r2SCAN shifted to the HSE06 gap + spin-orbit coupling run on rhombohedral Na2TlAcBr6 (R3) finished: RI at 589 nm (polarization ⊥ c) = 1.89, index of refraction along c at a wavelength of 589 nm = 1.86
r2SCAN run on ilmenite CdSnO3 (R-3) finished: K/G = 3.08, longitudinal wave velocity = 5.53 km/s, transverse elastic wave velocity vt = 2.63 km/s, average sound speed v_avg = 2.96 km/s, θD = 375 K, minimum lattice thermal conductivity κ_min = 1.1 W/(m K); vs lab value: CdSnO3 (perovskite structure, Pnma): longitudinal speed of sound = 6.33 km/s (polycrystal), transverse speed of sound = 3.38 km/s (polycrystal)
r2SCAN run on tetragonal PrZnSbO (P4/nmm) finished: position of the strongest infrared absorption band = 320 cm^-1, band strength A of the most intense IR absorption = 1591 km/mol, infrared intensity sum = 3323 km/mol, max. polar LO freq. = 504 cm^-1
r2SCAN+rVV10 run on orthorhombic Fr2BeTe2 (Ibam) finished: electron band mass = 0.23 mₑ
r2SCAN+U run on pyrochlore Er2Mn2O7, temperature: 300 K finished: Λ_median of heat-carrying phonons = 57 nm, median heat-carrier speed = 3.6 km/s, median phonon lifetime (heat-carrying modes) = 12 ps
r2SCAN+U run on monoclinic NiAl2O4 (Cm) finished: mean Bader atomic volume of nickel = 8.3 Å^3, mean Bader atomic volume of aluminum = 3.4 Å^3, mean Bader atomic volume of oxygen = 12.5 Å^3
r2SCAN run on hexagonal Zr4PN2S (P-6m2) finished: λ at the reflectance dip = 520 nm, minimum reflectance of the dip = 50 %
HSE06 run on tetragonal MgTi2Au3 (P4/mmm) finished: wavenumber of the lowest-lying optical phonon at the Brillouin zone centre (negative if imaginary) = 57.90 cm^-1
HSE06 run on Y2RuCo3 (R-3m) finished: wavenumber of the lowest-lying optical phonon at the Brillouin zone centre (negative if imaginary) = 126.0 cm^-1
r2SCAN run on FeZr2S4 (Cm) finished: elastic constant C44 = 37.6 GPa, elastic constant C55 = 36.9 GPa, elastic constant C66 = 36.4 GPa, elastic constant C15 = 8.2 GPa, elastic constant C25 = -9.2 GPa, elastic constant C35 = -18.9 GPa
r2SCAN run on rhombohedral Sc4Co2Au (R-3m) finished: elastic constant C11 = 133 GPa, elastic constant C12 = 63.9 GPa, elastic constant C13 = 56.5 GPa, elastic constant C33 = 127 GPa, elastic constant C44 = 54.5 GPa, elastic constant C14 = 14.9 GPa
r2SCAN+SOC run on triclinic ZnAl2SeTe3 (P1) finished: atomic volume = 29.4 A^3/atom
r2SCAN run on tetragonal Sr2PtZn3Ge4 (P-4m2) finished: Im ε_inter at ħω = 3 eV = 14, Im ε_inter at ħω = 5 eV = 7.6
rev-vdW-DF2 run on HfZrTaS6 (R3) finished: electronic density of states near the Fermi level (within about 0.2 eV) = 0.389 states/eV per atom
r2SCAN+rVV10 run on monoclinic CrTa2SeS5 (Cm) (remark: metallic, and in good metals electrons carry most of the heat) finished: K/G = 1.72, longitudinal wave velocity = 3.64 km/s, transverse elastic wave velocity vt = 2.08 km/s, average sound speed v_avg = 2.31 km/s, θD = 256 K, minimum lattice thermal conductivity κ_min = 0.60 W/(m K)
r2SCAN run on monoclinic Ca3GaAl3 (C2/m) finished: λ at the reflectance dip = 620 nm, minimum reflectance of the dip = 52 %